1. barium gallium silicide BaGa5Si3 (P1): DFT (r2SCAN) net moment 0.00 μB/atom
2. Ba2CuO2I (P21/m): hybrid DFT (HSE06) net moment 0.00 μB/atom
3. Ti2CrIr2CuGa2 (P-4m2): DFT (r2SCAN) net moment 0.23 μB/atom
4. GaCr3TiSe8 (R3m): DFT (r2SCAN) net moment 0.00 μB/atom
5. Lu2Ir3Si5 (Ibam): DFT (r2SCAN) net moment 0.00 μB/atom
6. manganese palladium germanide MnPdGe2 (P21/m): DFT (r2SCAN) (remark: the magnetic order is undecided) net moment 0.76 μB/atom
7. HgZn4Si5As10 (C2): r2SCANh net moment 0.00 μB/atom
8. intermetallic Mn2In3 (P4/m): DFT (r2SCAN) (remark: not the ground state) net moment 1.61 μB/atom